Computed values

CaNi2Si (Pmmn)
functional: DFT-r2SCAN
absorption of a small sphere in water (400 to 700 nm): 23 μm²/μm³
absorption of a small sphere in water (700 to 1350 nm): 4.5 μm²/μm³

Li4MgGe2S7 (Cc, No. 9)
functional: DFT-r2SCAN
electron mass (at 16° from a): 1.2 m_e
electron mass (along b): 1.8 m_e
electron mass (at 16° from the normal to the ab plane): 2.6 m_e

Ti2RuGe2 (P4/mbm, No. 127)
functional: DFT-r2SCAN
absorption of a small sphere in water (400 to 700 nm): 12 μm²/μm³
absorption of a small sphere in water (700 to 1350 nm): 5.0 μm²/μm³

potassium diiodoaurate(I) (C2/m, No. 12)
functional: MS-B86bl
theoretical band gap: 3.54 eV

melt-quenched amorphous Sb0.52Te0.2Ge0.18Se0.1
functional: r2SCAN with HSE06's shift
remark: a learned potential made the glass
refractive index at 1550 nm: 5.374

film of hexagonal AuSn (10-10) on tetragonal MnO2 (100)
functional: r2SCAN+rVV10
remark: this method failed a lab check: work of separation
work of separation: 1.47 J/m²

Au3Cd4 (I4/mmm, No. 139)
functional: DFT-PBEsol
volume: 18.8 Å³ per atom

WAl4 (Cm, No. 8)
functional: DFT-r2SCAN
mean phonon frequency (W): 148 cm-1
mean phonon frequency (Al): 271 cm-1

RbCo(SeO4)2 (P-1)
functional: r2SCAN+U
quadrupole coupling size (Co): 217 MHz
highest NQR line (Co): 46.6 MHz
field gradient Vzz (Se): -6.38 ×10²¹ V/m²
field gradient's asymmetry (Se): 0.23

Sr2ZnPAs (Cmc21)
functional: DFT-PBEsol
mean electron effective mass: 0.14 electron masses

BaMgAgBi2 (I-4m2)
functional: r2SCAN+rVV10
remark: metallic, and in good metals electrons carry most of the heat
bulk over shear modulus: 3.34
longitudinal sound speed: 2.81 km/s
transverse sound speed: 1.30 km/s
mean sound speed: 1.46 km/s
Debye temperature: 140 K
minimum lattice thermal conductivity: 0.31 W/(m K)

film of tetragonal NbTe4 (100) on tetragonal TaTe4 (100)
functional: r2SCAN+rVV10
work of separation: 0.54 J/m²
shortest distance across: 2.96 Å
contact potential: -0.03 eV

CaZn7O8 (P3m1, No. 156)
functional: DFT-PBEsol
hole mass (harmonic mean over directions): 0.575 m_e

BaGa2PaBr8 (P2/m, No. 10)
functional: r2SCAN+rVV10
energy above hull: 111 meV/atom
cohesive energy: 3.69 eV/atom
density: 4.28 g/cm³
formation energy with spin-orbit coupling: -1.438 eV/atom

Sn2GeSiO8 (Imm2, No. 44)
functional: MACE-MPA-0+D3(BJ) (machine-learned potential)
formation energy: -2.08 eV per atom

LiNi4O5 (I4/m), wavelength: 633, thickness: 10
functional: r2SCAN+U
contrast of the reflectance between polarisations at 633 nm: 24 points
mean absorption of a small sphere in water from 400 to 700 nm: 9.8 μm² per μm³
mean absorption of a small sphere in water from 700 to 1350 nm: 22.9 μm² per μm³
mean ε2 of the transitions between bands from 800 to 2500 nm: 7.2

Ag3NbSe2S2 (Cmm2, No. 35), free holes
functional: HSE06 + SOC
Seebeck coefficient at 600 K (doping 1e+18 per cm³): 636 μV/K
Seebeck coefficient at 600 K (doping 1e+19 per cm³): 440 μV/K
Seebeck coefficient at 600 K (doping 1e+20 per cm³): 260 μV/K
Seebeck coefficient at 600 K (doping 1e+21 per cm³): 115 μV/K

C5H10CuO6 (P2_1, No. 4)
functional: r2SCAN+rVV10
energy above hull: 119 meV/atom
cohesive energy: 4.48 eV/atom
density: 2.12 g/cm³

LaAgOSe (P4/nmm, No. 129)
functional: HISS+SOC
theoretical band gap: 2.46 eV

Ba3CaIr2O9 (C2/c, No. 15)
functional: DFT-r2SCAN
states at the Fermi level per eV per atom of its element (Ba 5d): 0.041
states at the Fermi level per eV per atom of its element (Ca 3d): 0.028
states at the Fermi level per eV per atom of its element (Ir 5d): 0.81
states at the Fermi level per eV per atom of its element (O 2p): 0.16

BaPt2O4 (I41/a)
functional: DFT-r2SCAN
width of hyperbolic range: 0.00 eV
mean interband ε2 from 800 to 2500 nm: 15

Mg2PtGa2 (C2/m, No. 12)
functional: DFT-r2SCAN
mean Bader basin volume (Mg): 6.7 Å³
mean Bader basin volume (Pt): 31.0 Å³
mean Bader basin volume (Ga): 23.5 Å³

RhSn3 (Cmce)
functional: DFT-r2SCAN
bulk modulus: 88 GPa

Ge4SnSSe4 (R3m, No. 160), +1.5% axial strain in the [1-100] direction
functional: SCAN+rVV10
theoretical smallest direct gap: 0.524 eV